DFT results

Ba2PdIn2 in C2/m
functional: r2SCAN
resistivity times mean free path along worst axis: 56.5 ×10⁻¹⁶ Ω m²